When InAlO3 (P63/mmc) (temperature: 300, grain: 20, mass of: In, mass: 69.7) is calculated with Boltzmann equation in PET-MAD, on a structure that the potential relaxed and DFT didn't, with In's mass set to 69.7, the proportion of lattice thermal conductivity due to intermode tunnelling at 300 K (Boltzmann transport, ML interatomic potential, modified mass for one element) is 1.10 %, the Γ_4ph/Γ_total of heat-carrying modes (300 K, MLIP-based BTE, modified mass for one element) is 2.4 %, the mean free path Λ50 at which the normalized cumulative κ_lat reaches 0.5 (BTE with an ML potential, one element's mass modified, T = 300 K) is 83.0 nm, the a-axis lattice thermal conductivity at 300 K (BTE, machine-learned potential, atomic mass of one element modified) is 36.22 W/mK, the lattice thermal conductivity along the b axis at 300 K from the Boltzmann transport equation using a machine-learning potential with the atomic mass of one element changed is 36.22 W/mK and the phonon thermal conductivity in the c direction at 300 K from the Boltzmann transport equation using a machine-learned interatomic potential, with one element's mass altered is 26.55 W/mK.
We ran Boltzmann equation in PET-MAD, on a structure that the potential relaxed and DFT didn't, with S's mass set to 74.9 on zinc(II) sulfide (ZnS) (F4̄3m, cubic) (temperature: 300, mass of: S, mass: 74.9) and found that its proportion of lattice thermal conductivity due to intermode tunnelling at 300 K (Boltzmann transport, ML interatomic potential, modified mass for one element) is 0.92 %, its Γ_4ph/Γ_total of heat-carrying modes (300 K, MLIP-based BTE, modified mass for one element) is 14.4 %, its mean free path Λ50 at which the normalized cumulative κ_lat reaches 0.5 (BTE with an ML potential, one element's mass modified, T = 300 K) is 98.9 nm, its a-axis lattice thermal conductivity at 300 K (BTE, machine-learned potential, atomic mass of one element modified) is 25.92 W/mK, its lattice thermal conductivity along the b axis at 300 K from the Boltzmann transport equation using a machine-learning potential with the atomic mass of one element changed is 25.92 W/mK and its phonon thermal conductivity in the c direction at 300 K from the Boltzmann transport equation using a machine-learned interatomic potential, with one element's mass altered is 25.92 W/mK.